Calculated properties

| crystal | functional | remark | result |
|---|---|---|---|
| Au$_2$Al with 2 of 16 Au atoms replaced by Ag | r2SCAN meta-GGA | - | volume change vs. the unreacted elements -2.89 %; formation energy relative to the pure elements -0.297 eV/atom; decomposition energy (compound minus competing phases) 0.0081 eV/atom |
| Cu3Al with Au on 9 of 18 Cu sites | r2SCAN meta-GGA | - | volume change vs. the unreacted elements -2.84 %; formation energy relative to the pure elements -0.244 eV/atom; decomposition energy (compound minus competing phases) -0.010 eV/atom |
| doubly substituted Ag$_9$In$_4$ (Ag → Au at 7 of 36 Ag sites, In → Ga at 6 of 16 In sites) | r2SCAN meta-GGA | it fails the test of stability | volume change vs. the unreacted elements -5.41 %; formation energy relative to the pure elements -0.0763 eV/atom; decomposition energy (compound minus competing phases) 0.041 eV/atom |
| doubly substituted AuZn$_3$ (Au → Ag at 2 of 8 Au sites, Zn → Sn at 7 of 24 Zn sites) | r2SCAN meta-GGA | it fails the test of stability | volume change vs. the unreacted elements 4.26 %; formation energy relative to the pure elements -0.0405 eV/atom; decomposition energy (compound minus competing phases) 0.093 eV/atom |
| Ni$_2$In$_3$ intermetallic | r2SCAN meta-GGA | - | volume change vs. the unreacted elements -11.9 %; formation energy relative to the pure elements -107.5 kJ/mol; decomposition energy (compound minus competing phases) -10.0 kJ/mol |
| AuSn4 with Pt on 1 of 4 Au sites and Al on 6 of 16 Sn sites | r2SCAN meta-GGA | it fails the test of stability | volume change vs. the unreacted elements 0.733 %; formation energy relative to the pure elements -0.148 eV/atom; decomposition energy (compound minus competing phases) 0.17 eV/atom |
| Cu3Al with Bi on 2 of 6 Al sites | r2SCAN meta-GGA | it fails the test of stability | volume change vs. the unreacted elements -7.28 %; formation energy relative to the pure elements -0.0287 eV/atom; decomposition energy (compound minus competing phases) 0.10 eV/atom |
| NiAl$_3$ with 4 of 8 Ni atoms replaced by Pt | r2SCAN meta-GGA | - | volume change vs. the unreacted elements 1.15 %; formation energy relative to the pure elements -0.5497 eV/atom; decomposition energy (compound minus competing phases) 0.0237 eV/atom |